Calculated properties

hexagonal Na3Sb (space group P63/mmc); DFT (PBEsol); unit cell volume (Z = 2) 231.8 Å³
Mg5Sb2Si (space group I-4m2, #119); r2SCAN meta-GGA; unit cell volume (Z = 2) 419.5 Å³
GePt2Si (space group P4/nmm, #129); DFT-LDA; volume of the conventional unit cell 119.1 Å³; number of formula units Z 2
scandium indium aluminum nitride (ScInAl2N4) (space group P2/m, #10); OFR2; unit cell volume (8 atoms) 80.97 Å³
BFMnNiO3 (space group Pna21, #33); r2SCAN+U; cell volume (Z = 4) 287.3 Å³
Ge2N4Sn (space group Pm, #6); PET-MAD-S 1.6 (machine-learned potential); volume of the unit cell (Z = 2) 191.3 Å³
NpGa3 (space group Pm-3m); optPBE-vdW; unit-cell volume (Z = 1) 78.06 Å³
rock-salt AlP (space group Fm-3m); PET-OMat-S (machine-learned potential); unit cell volume 129.8 Å³; number of formula units Z 4; volume per atom 16.22 Å³
Na6SiTe (space group P-6m2, #187); PET-OMat-S (machine-learned potential); conventional cell volume 234.1 Å³; number of formula units Z 1
rubidium lithium arsenide (RbLi2As) (space group R-3m, #166); DFT (PBEsol); unit cell volume (hexagonal axes) 298.5 Å³; number of formula units Z 3
Tc2Al intermetallic (space group I4/mmm, #139); r2SCAN meta-GGA; unit cell volume 83.40 Å³; number of atoms in the cell 6
CdHgSTe (space group I212121, #24); r2SCAN+rVV10; unit cell volume 474.2 Å³; number of formula units Z 4
TiNiAl3 (space group Cmcm); r2SCAN meta-GGA; volume of the conventional unit cell (20 atoms) 287.8 Å³
Ba12Sr4HfTi15O48 (space group R3m); r2SCANh; cell volume (hexagonal axes) 3058 Å³; number of atoms in the cell 240
strontium nickel arsenide (Sr2Ni12As7) (space group P-6, #174); r2SCAN meta-GGA; volume of the unit cell (Z = 1) 296.3 Å³
Y4TiNi3O12 (space group P-1); DFT (PBE); unit cell volume 221.7 Å³; number of formula units Z 1